Computed values

Compound  Space group  Method  Remark  Result
Ho4Mn3RuSi4  P-4m2, tetragonal  r2SCAN  4f moments left out  magnetic moment per formula unit 3.26 μB
Mn7S3Te4  Imm2, orthorhombic  HISS  not the ground state  magnetic moment 35.0 μB/formula unit
Ba8Ti3Nb4O24  P3m1  r2SCANh  -  net magnetic moment 0.00 μB per formula unit
MgNi2H3  Cmce  r2SCAN  -  net magnetic moment 0.00 μB/formula unit